DFT results

Compound	Method	Remark	Result
non-crystalline In–Ge–Te (5 at.% In, 23 at.% Ge and 72 at.% Te)	r²SCAN+rVV10	a learned potential made the glass	harmonic vibrational heat capacity per unit mass at 500 K 0.216 J g⁻¹ K⁻¹; harmonic vibrational heat capacity per unit mass at 600 K 0.217 J g⁻¹ K⁻¹
non-crystalline SiLaTiOx (Si:La:Ti = 56:36:8)	r²SCAN+rVV10	a learned potential made the glass	harmonic vibrational heat capacity per unit mass at 100 K 0.209 J g⁻¹ K⁻¹; harmonic vibrational heat capacity per unit mass at 150 K 0.304 J g⁻¹ K⁻¹; harmonic vibrational heat capacity per unit mass at 200 K 0.379 J g⁻¹ K⁻¹; harmonic vibrational heat capacity per unit mass at 250 K 0.438 J g⁻¹ K⁻¹; harmonic vibrational heat capacity per unit mass at 300 K 0.486 J g⁻¹ K⁻¹; harmonic vibrational heat capacity per unit mass at 400 K 0.554 J g⁻¹ K⁻¹
amorphous B45Al32Y23 oxide	r²SCAN+rVV10	a learned potential made the glass	harmonic vibrational heat capacity per unit mass at 100 K 0.245 J g⁻¹ K⁻¹; harmonic vibrational heat capacity per unit mass at 150 K 0.380 J g⁻¹ K⁻¹; harmonic vibrational heat capacity per unit mass at 200 K 0.492 J g⁻¹ K⁻¹; harmonic vibrational heat capacity per unit mass at 250 K 0.584 J g⁻¹ K⁻¹; harmonic vibrational heat capacity per unit mass at 300 K 0.660 J g⁻¹ K⁻¹; harmonic vibrational heat capacity per unit mass at 400 K 0.774 J g⁻¹ K⁻¹
non-crystalline ZnSnAlOx (Zn:Sn:Al = 69:24:7)	r²SCAN+rVV10	a learned potential made the glass	harmonic vibrational heat capacity per unit mass at 500 K 0.535 J g⁻¹ K⁻¹; harmonic vibrational heat capacity per unit mass at 600 K 0.551 J g⁻¹ K⁻¹
non-crystalline Zr–Mo–N (50 at.% Zr, 38 at.% Mo and 12 at.% N)	r2SCAN	a learned potential made the glass; some cells are partly ordered	harmonic vibrational heat capacity per unit mass at 500 K 0.288 J g⁻¹ K⁻¹; harmonic vibrational heat capacity per unit mass at 600 K 0.291 J g⁻¹ K⁻¹
amorphous In41Sn32Zn27 oxide	r²SCAN+rVV10	a learned potential made the glass	harmonic vibrational heat capacity per unit mass at 500 K 0.449 J g⁻¹ K⁻¹; harmonic vibrational heat capacity per unit mass at 600 K 0.462 J g⁻¹ K⁻¹
non-crystalline SiYKCaOx (Si:Y:K:Ca = 52:29:13:6)	r²SCAN+rVV10	a learned potential made the glass	harmonic vibrational heat capacity per unit mass at 500 K 0.741 J g⁻¹ K⁻¹; harmonic vibrational heat capacity per unit mass at 600 K 0.777 J g⁻¹ K⁻¹
amorphous Hf95Nb5 oxide	r²SCAN+rVV10	a learned potential made the glass	harmonic vibrational heat capacity per unit mass at 500 K 0.326 J g⁻¹ K⁻¹; harmonic vibrational heat capacity per unit mass at 600 K 0.337 J g⁻¹ K⁻¹
amorphous W37Mo26Fe20Si17	r2SCAN	a learned potential made the glass; some cells are partly ordered	harmonic vibrational heat capacity per unit mass at 100 K 0.136 J g⁻¹ K⁻¹; harmonic vibrational heat capacity per unit mass at 150 K 0.174 J g⁻¹ K⁻¹; harmonic vibrational heat capacity per unit mass at 200 K 0.193 J g⁻¹ K⁻¹; harmonic vibrational heat capacity per unit mass at 250 K 0.205 J g⁻¹ K⁻¹; harmonic vibrational heat capacity per unit mass at 300 K 0.211 J g⁻¹ K⁻¹; harmonic vibrational heat capacity per unit mass at 400 K 0.219 J g⁻¹ K⁻¹
non-crystalline Ge–As–Se (30 at.% Ge, 21 at.% As and 49 at.% Se)	r²SCAN+rVV10	a learned potential made the glass	harmonic vibrational heat capacity per unit mass at 100 K 0.220 J g⁻¹ K⁻¹; harmonic vibrational heat capacity per unit mass at 150 K 0.267 J g⁻¹ K⁻¹; harmonic vibrational heat capacity per unit mass at 200 K 0.290 J g⁻¹ K⁻¹; harmonic vibrational heat capacity per unit mass at 250 K 0.302 J g⁻¹ K⁻¹; harmonic vibrational heat capacity per unit mass at 300 K 0.309 J g⁻¹ K⁻¹; harmonic vibrational heat capacity per unit mass at 400 K 0.317 J g⁻¹ K⁻¹
glassy B0.08C0.86H0.06 (density 3.199 g/cm³)	r²SCAN+rVV10	a learned potential made the glass; the glass is under strong stress	harmonic vibrational heat capacity per unit mass at 500 K 1.24 J g⁻¹ K⁻¹; harmonic vibrational heat capacity per unit mass at 600 K 1.44 J g⁻¹ K⁻¹
amorphous Ta77Ti16Nb7 oxide	r²SCAN+rVV10	a learned potential made the glass	harmonic vibrational heat capacity per unit mass at 500 K 0.390 J g⁻¹ K⁻¹; harmonic vibrational heat capacity per unit mass at 600 K 0.405 J g⁻¹ K⁻¹
non-crystalline silicon boron oxide (B/(Si+B) = 0.15)	r²SCAN+rVV10	a learned potential made the glass	harmonic vibrational heat capacity per unit mass at 100 K 0.268 J g⁻¹ K⁻¹; harmonic vibrational heat capacity per unit mass at 150 K 0.417 J g⁻¹ K⁻¹; harmonic vibrational heat capacity per unit mass at 200 K 0.544 J g⁻¹ K⁻¹; harmonic vibrational heat capacity per unit mass at 250 K 0.653 J g⁻¹ K⁻¹; harmonic vibrational heat capacity per unit mass at 300 K 0.746 J g⁻¹ K⁻¹; harmonic vibrational heat capacity per unit mass at 400 K 0.892 J g⁻¹ K⁻¹
non-crystalline SiAlBOx (Si:Al:B = 49:26:25)	r²SCAN+rVV10	a learned potential made the glass	harmonic vibrational heat capacity per unit mass at 100 K 0.279 J g⁻¹ K⁻¹; harmonic vibrational heat capacity per unit mass at 150 K 0.435 J g⁻¹ K⁻¹; harmonic vibrational heat capacity per unit mass at 200 K 0.569 J g⁻¹ K⁻¹; harmonic vibrational heat capacity per unit mass at 250 K 0.683 J g⁻¹ K⁻¹; harmonic vibrational heat capacity per unit mass at 300 K 0.779 J g⁻¹ K⁻¹; harmonic vibrational heat capacity per unit mass at 400 K 0.927 J g⁻¹ K⁻¹
non-crystalline TaBaTiGeOx (Ta:Ba:Ti:Ge = 40:31:17:12)	r²SCAN+rVV10	a learned potential made the glass	harmonic vibrational heat capacity per unit mass at 500 K 0.396 J g⁻¹ K⁻¹; harmonic vibrational heat capacity per unit mass at 600 K 0.409 J g⁻¹ K⁻¹
non-crystalline Ga–As–Te (18 at.% Ga, 6 at.% As and 76 at.% Te)	r²SCAN+rVV10	a learned potential made the glass	harmonic vibrational heat capacity per unit mass at 500 K 0.216 J g⁻¹ K⁻¹; harmonic vibrational heat capacity per unit mass at 600 K 0.217 J g⁻¹ K⁻¹
non-crystalline As–Sb–Te (13 at.% As, 17 at.% Sb and 70 at.% Te)	r²SCAN+rVV10	a learned potential made the glass	harmonic vibrational heat capacity per unit mass at 100 K 0.174 J g⁻¹ K⁻¹; harmonic vibrational heat capacity per unit mass at 150 K 0.191 J g⁻¹ K⁻¹; harmonic vibrational heat capacity per unit mass at 200 K 0.198 J g⁻¹ K⁻¹; harmonic vibrational heat capacity per unit mass at 250 K 0.202 J g⁻¹ K⁻¹; harmonic vibrational heat capacity per unit mass at 300 K 0.204 J g⁻¹ K⁻¹; harmonic vibrational heat capacity per unit mass at 400 K 0.206 J g⁻¹ K⁻¹
amorphous Sb20Si13Te35Se32	r²SCAN+rVV10	a learned potential made the glass	harmonic vibrational heat capacity per unit mass at 100 K 0.185 J g⁻¹ K⁻¹; harmonic vibrational heat capacity per unit mass at 150 K 0.213 J g⁻¹ K⁻¹; harmonic vibrational heat capacity per unit mass at 200 K 0.227 J g⁻¹ K⁻¹; harmonic vibrational heat capacity per unit mass at 250 K 0.235 J g⁻¹ K⁻¹; harmonic vibrational heat capacity per unit mass at 300 K 0.241 J g⁻¹ K⁻¹; harmonic vibrational heat capacity per unit mass at 400 K 0.246 J g⁻¹ K⁻¹
non-crystalline tantalum bismuth oxide (Bi/(Ta+Bi) = 0.17)	r²SCAN+rVV10	a learned potential made the glass	harmonic vibrational heat capacity per unit mass at 100 K 0.128 J g⁻¹ K⁻¹; harmonic vibrational heat capacity per unit mass at 150 K 0.182 J g⁻¹ K⁻¹; harmonic vibrational heat capacity per unit mass at 200 K 0.224 J g⁻¹ K⁻¹; harmonic vibrational heat capacity per unit mass at 250 K 0.256 J g⁻¹ K⁻¹; harmonic vibrational heat capacity per unit mass at 300 K 0.280 J g⁻¹ K⁻¹; harmonic vibrational heat capacity per unit mass at 400 K 0.311 J g⁻¹ K⁻¹
non-crystalline Ge–Sb–Te–S (5 at.% Ge, 8 at.% Sb, 37 at.% Te and 50 at.% S)	r²SCAN+rVV10	a learned potential made the glass	harmonic vibrational heat capacity per unit mass at 500 K 0.317 J g⁻¹ K⁻¹; harmonic vibrational heat capacity per unit mass at 600 K 0.319 J g⁻¹ K⁻¹
amorphous Mo52Ta26Si22	r2SCAN	a learned potential made the glass	harmonic vibrational heat capacity per unit mass at 100 K 0.140 J g⁻¹ K⁻¹; harmonic vibrational heat capacity per unit mass at 150 K 0.180 J g⁻¹ K⁻¹; harmonic vibrational heat capacity per unit mass at 200 K 0.202 J g⁻¹ K⁻¹; harmonic vibrational heat capacity per unit mass at 250 K 0.214 J g⁻¹ K⁻¹; harmonic vibrational heat capacity per unit mass at 300 K 0.222 J g⁻¹ K⁻¹; harmonic vibrational heat capacity per unit mass at 400 K 0.230 J g⁻¹ K⁻¹
amorphous Zn60Sn32Al8 oxide	r²SCAN+rVV10	a learned potential made the glass	harmonic vibrational heat capacity per unit mass at 500 K 0.524 J g⁻¹ K⁻¹; harmonic vibrational heat capacity per unit mass at 600 K 0.540 J g⁻¹ K⁻¹
non-crystalline As–Sb–Te (20 at.% As, 27 at.% Sb and 53 at.% Te)	r²SCAN+rVV10	a learned potential made the glass	harmonic vibrational heat capacity per unit mass at 500 K 0.214 J g⁻¹ K⁻¹; harmonic vibrational heat capacity per unit mass at 600 K 0.215 J g⁻¹ K⁻¹
non-crystalline BGeZrSiOx (B:Ge:Zr:Si = 32:23:23:22)	r²SCAN+rVV10	a learned potential made the glass	harmonic vibrational heat capacity per unit mass at 100 K 0.238 J g⁻¹ K⁻¹; harmonic vibrational heat capacity per unit mass at 150 K 0.352 J g⁻¹ K⁻¹; harmonic vibrational heat capacity per unit mass at 200 K 0.445 J g⁻¹ K⁻¹; harmonic vibrational heat capacity per unit mass at 250 K 0.521 J g⁻¹ K⁻¹; harmonic vibrational heat capacity per unit mass at 300 K 0.584 J g⁻¹ K⁻¹; harmonic vibrational heat capacity per unit mass at 400 K 0.678 J g⁻¹ K⁻¹